formula & symmetry & system & functional & defect acceptor ionization energy EA − EV calculated with HSE06 [eV] & depth of the deepest CTL from the closest band edge (HSE06 hybrid functional) [eV] & HSE06 donor level of Hi below the conduction band minimum [eV] \\
\hline
La2I3Br3 & #174 & point defect H_i & the study of a defect in HSE06 (on r2SCAN+rVV10's structures) & 2.29 & 1.48 & 1.48 \\